DFT results

* trigonal CuRhSr6 [No. 163]: DFT-r2SCAN product of resistivity and electron mean free path along the least favourable axis 58.8 ×10⁻¹⁶ Ω m²
* trigonal WSeS [No. 164], mobile holes (h⁺): r2SCAN with spin–orbit coupling (remark: The undoped crystal's own electrons and holes change the coefficient by 10 μV/K or more up to 10¹⁸ per cm³ at 900 K, and the second set's often at heavier doping and lower temperature too. Those values hang on the gap, and on giving electrons and holes the same relaxation time. r2SCAN usually makes a gap too narrow. HSE06 gives these bands a gap of 1.33 eV) peak τ-scaled power factor σS²/τ at 600 K under the constraint abs(S) ≥ 100 μV K⁻¹ 8.6 ×10¹⁰ W/(m K² s), peak τ-scaled power factor σS²/τ at 900 K under the constraint abs(S) ≥ 100 μV K⁻¹ 16 ×10¹⁰ W/(m K² s)
* β-Mo2HfO8, Mo self-interstitial (Mo(i)): r2SCAN with HSE06 band edges number of unpaired electrons in the +6 charge state 0.00, number of unpaired electrons in the +5 charge state 1
* triclinic Pu3NiTl2O12 [No. 2]: r2SCAN+U opposite-spin valence band edge below the VBM 0.31 eV, onset of opposite-spin states above the bottom of the conduction band 0.33 eV